First-principles data

[r²SCAN] Ni2TiIn (space group P4/mmm): unscreened Drude ħω_p = 4.10 eV, minimum unscreened plasma energy over polarizations = 3.06 eV, position of the lowest plasmon resonance = 13.76 eV, solar absorptance α_s (opaque) = 47 %, fraction of daylight transmitted by a 10-nm-thick film = 24 %, hyperbolic window width = 0.00 eV
[r2SCAN+rVV10] zinc-blende BeTe(110) on a tetragonal CuAlSe2(110) substrate, fit 3 (remark: this method missed its lab check): E_v(BeTe) - E_v(CuAlSe2) = 0.26 eV, E_c(BeTe) - E_c(CuAlSe2) = 0.77 eV
[GGA-PBEsol] BaCa2LaCu (space group P4/mmm, No. 123), neutral Ar in an interstitial position (Ar_i), 30-site supercell: max. displacement of host atoms = 0.316 Å
[r²SCAN] FeCu4Zn5 (space group P4/mmm, No. 123): CIE L* = 84, CIELAB a* (+ red, − green) = 1, yellowness (b*) = 13, chroma C* = 13